DFT results

Compound & Symmetry & Functional & Result \\
\hline
Ga2In4PNAs4 & C222, No. 21 & PBE & cell volume (24 atoms) 586.7 Å³ \\
Mn4SiO7TeBr2 & P2_1/m, No. 11 & r2SCAN+U+rVV10 & conventional cell volume 456.9 Å³; number of formula units Z 2 \\
ordered Cd0.75Hg0.25Se & R3m, No. 160 & Stillinger-Weber (force field) & volume of the unit cell (hexagonal axes) 667.2 Å³; number of atoms in the cell 24 \\
La6GaPb2 & Amm2 & r²SCAN & volume of the conventional unit cell 591.1 Å³; number of formula units Z 2; volume per atom 32.84 Å³ \\
NbRu2Li & Fm-3m & PET-MAD-S 1.6 (machine-learned potential) & volume of the unit cell (Z = 4) 225.8 Å³ \\
sodium magnesium arsenide NaMgAs & P4/nmm, No. 129 & r2SCAN+rVV10 & unit-cell volume 135.8 Å³; number of atoms in the cell 6 \\
LuLaTe6 & Amm2 & PBE+D3(BJ) & cell volume (Z = 2) 475.0 Å³; volume per atom 29.69 Å³ \\
indium arsenide & - & PBE & volume of the conventional unit cell 237.0 Å³; number of atoms in the cell 8 \\
Al4InP3Sb2 & R3m, No. 160 & PBEsol & unit cell volume (hexagonal axes) 740.7 Å³; number of atoms in the cell 30 \\
BAlAsSb & Pmm2, No. 25 & PBEsol & unit cell volume (4 atoms) 82.44 Å³ \\
Li5CN3 & R32, No. 155 & r²SCAN & unit-cell volume (hexagonal axes, 27 atoms) 232.5 Å³; volume per atom 8.610 Å³ \\
W-Mo compound WMo & Cmme, No. 67 & r²SCAN & volume of the unit cell 126.7 Å³; number of formula units Z 4 \\
Sc-Au-Zn compound ScAuZn3 & Imm2, No. 44 & r²SCAN & volume of the unit cell (Z = 2) 164.9 Å³ \\
YSi2 & Fm-3m & PBEsol & conventional cell volume 276.0 Å³; number of formula units Z 4 \\
SrCu2O3 & Cmmm & MACE-MPA-0 (machine-learned potential) & cell volume 163.8 Å³; number of formula units Z 2 \\
V3Ru & Immm & HSE06 & volume of the unit cell (Z = 2) 103.6 Å³ \\
strontium metavanadate & C2/m, No. 12 & PET-OMAD-S+D3(BJ) (machine-learned potential) & cell volume (18 atoms) 224.8 Å³ \\
beta-tin selenide & - & optB86b-vdW & unit cell volume 212.6 Å³; number of atoms in the cell 8; volume per atom 26.57 Å³ \\
Mn-Pt-Pd-Ni compound Mn2PtPdNi4 & Pmmm, No. 47 & PBEsol & cell volume V 96.38 Å³; number of atoms in the cell 8 \\
scandium iridium aluminum silicide Sc2Ir4AlSi3 & P-4m2, No. 115 & r²SCAN & cell volume V 160.1 Å³; number of formula units Z 1; volume per atom 16.01 Å³ \\
Zr3Al3N & Fd-3m & r²SCAN & volume of the unit cell (Z = 16) 1844 Å³ \\
iron pyroborate & P-1, No. 2 & AM05 & unit cell volume (18 atoms) 171.5 Å³ \\
A-type yttrium oxide & P-3m1, No. 164 & r2SCANh & unit-cell volume 67.30 Å³; number of formula units Z 1; volume per atom 13.46 Å³ \\
thortveitite-type indium disilicate & - & PBEsol & cell volume (22 atoms) 265.2 Å³; volume per atom 12.05 Å³ \\